MgZn4Se5 (space group P3m1), (10-10) surface, ending in Mg2Zn3Se5 over Zn5Se5 and, on the other side, ending in Zn5Se5 over Mg2Zn3Se5
functional: r²SCAN
mean surface energy γ: 0.39 J m-2
mean tensile surface stress τ (in-plane average): 0.2 N/m

MnIr3Al4 intermetallic (space group #47), (001) surface plane, outermost layer MnAl, subsurface IrAl and, on the other side, outermost layer IrAl, subsurface IrAl and IrAl
functional: r²SCAN
mean surface energy γ: 1.67 J m-2
mean tensile surface stress τ (in-plane average): 3.2 N/m

cubic SrRuO3 (space group Pm-3m), (221) surface, ending in SrO over RuO2 and, on the other side, ending in RuO2 over SrO
functional: r²SCAN
mean surface energy γ: 1.51 J m-2
mean tensile surface stress τ (in-plane average): -0.8 N/m

BaFe2Al9 (space group P6/mmm), (11-20) surface, ending in 2 Al over 2 Al and BaFe2Al3 and, on the other side, ending in 2 Al over BaFe2Al3
functional: r²SCAN
mean surface energy γ: 1.35 J m-2
mean tensile surface stress τ (in-plane average): 0.0 N/m